Calculated properties

When cubic CaPtH6 (space group F-43m) is calculated with r2SCAN+rVV10, the unit cell volume (32 atoms) is 350.7 Å³.
We ran PBEsol on Zr2HfTiO8 (space group Immm) and found that its conventional cell volume (24 atoms) is 288.9 Å³.
When orthorhombic Ti5W3 (space group Cmmm) is calculated with r²SCAN, the volume of the conventional unit cell (16 atoms) is 258.8 Å³.
When tetragonal KAg2NbS4 (space group I-42m) is calculated with MACE-MPA-0 (machine-learned potential), the cell volume is 425.1 Å³ and the number of atoms in the cell is 16.
We ran r²SCAN on monoclinic Tl2Ag(CO3)2 (space group C2/m) and found that its unit cell volume is 343.0 Å³, its number of atoms in the cell is 22 and its volume per atom is 15.59 Å³.
When cubic Ni4GaSi7 (space group P-43m) is calculated with LDA, the volume of the conventional unit cell (Z = 1) is 153.6 Å³.
We ran r²SCAN on tetragonal Ni14GaSn (space group P4/mmm) and found that its unit cell volume (16 atoms) is 179.5 Å³.
We ran SevenNet-l3i5 (machine-learned potential) on monoclinic neodymium orthotantalate (space group P2/c) and found that its unit cell volume (12 atoms) is 162.5 Å³.
We ran r2SCAN+SOC on orthorhombic LaPdZn2Si (space group Imm2) and found that its unit cell volume (10 atoms) is 188.1 Å³.
We ran SevenNet-l3i5 (machine-learned potential) on rhombohedral bismuth antimonide (space group R3m) and found that its conventional cell volume (hexagonal axes) is 207.1 Å³ and its number of atoms in the cell is 6.
When tetragonal Fe3Ni12Ge (space group P4/mmm) is calculated with r²SCAN, the unit-cell volume is 174.6 Å³ and the number of formula units Z is 1.
We ran MACE-MPA-0 (machine-learned potential) on ScRh4Al3 (space group R-3m) and found that its unit-cell volume (hexagonal axes) is 343.1 Å³, its number of atoms in the cell is 24 and its volume per atom is 14.30 Å³.
When Pb6O(BO3)3F (space group Pbcm) is calculated with r²SCAN, the volume of the conventional unit cell is 1320 Å³ and the number of formula units Z is 4.
When MgCu2-type BaRh2 is calculated with r2SCAN+rVV10, the volume of the conventional unit cell is 477.1 Å³ and the number of atoms in the cell is 24.
We ran r2SCAN+rVV10 on cubic Hf3P4 (space group I-43d) and found that its cell volume V (Z = 4) is 475.7 Å³.
When tetragonal PtCoSi (space group P4/nmm) is calculated with r2SCAN+rVV10, the unit-cell volume is 74.77 Å³, the number of atoms in the cell is 6 and the volume per atom is 12.46 Å³.